{"formula": "Fe-substituted CoSn (4 of 12 Co sites)", "xc": "DFT-r2SCAN", "remark": "it fails the test of stability", "relative formation volume [%]": -9.38, "heat of formation [eV/atom]": -0.0194, "reaction energy for formation from competing phases [eV/atom]": 0.0625}
{"formula": "Cu7In3:Ag,Pb (6 Ag_Cu per 28 Cu sites, 5 Pb_In per 12 In sites)", "xc": "DFT-r2SCAN", "remark": "it fails the test of stability", "relative formation volume [%]": -6.85, "heat of formation [eV/atom]": 0.0641, "reaction energy for formation from competing phases [eV/atom]": 0.090}
{"formula": "Ag-substituted Cu5Sn4 (7 of 15 Cu sites)", "xc": "DFT-r2SCAN", "relative formation volume [%]": -1.99, "heat of formation [eV/atom]": 0.0131, "reaction energy for formation from competing phases [eV/atom]": 0.0484}
{"formula": "Fe-substituted AgIn (2 of 10 Ag sites)", "xc": "DFT-r2SCAN", "remark": "it fails the test of stability", "relative formation volume [%]": -4.91, "heat of formation [eV/atom]": 0.0883, "reaction energy for formation from competing phases [eV/atom]": 0.13}